With DFT-r2SCAN, we obtain for L21 AgAuZn2 a Fermi-surface rms of the electron group velocity of 1.49 ×10⁶ m/s, an electron–phonon coupling-weighted log-average phonon energy ħω_log of 8.0 meV, an Allen–Dynes root-mean-square phonon frequency ω_2 of 11 meV, a λ⟨(ħω)²⟩ of 56 meV², an energy below which phonons contribute 50% of the EPC constant λ of 7.6 meV and a highest phonon energy ħω_max of 22 meV.
Calculations on SrIn2 (P63/mmc) with DFT-r2SCAN yield a Fermi-surface rms of the electron group velocity of 0.55 ×10⁶ m/s, a density of states at the Fermi level for both spins of 0.10 per eV per atom, a λ_e-ph of 0.09, a transport EPC parameter of 0.09, a phonon energy ħω where cumulative λ_tr(ω) reaches λ_tr/2 of 11 meV and a phonon energy at which the cumulative resistivity at 77 K reaches 50% of its total of 9.4 meV.
Calculations on YSn2 (Cmcm) with DFT-r2SCAN yield a Fermi-surface rms of the electron group velocity of 0.81 ×10⁶ m/s, an electron–phonon coupling-weighted log-average phonon energy ħω_log of 11 meV, an Allen–Dynes root-mean-square phonon frequency ω_2 of 13 meV, a λ⟨(ħω)²⟩ of 74 meV², an energy below which phonons contribute 50% of the EPC constant λ of 12 meV and a highest phonon energy ħω_max of 23 meV.
With DFT-r2SCAN, we obtain for α-Zr5Si4 a Fermi-surface rms of the electron group velocity of 0.26 ×10⁶ m/s, an electron–phonon coupling-weighted log-average phonon energy ħω_log of 22 meV, an Allen–Dynes root-mean-square phonon frequency ω_2 of 26 meV, a λ⟨(ħω)²⟩ of 240 meV², an energy below which phonons contribute 50% of the EPC constant λ of 20 meV and a highest phonon energy ħω_max of 50 meV.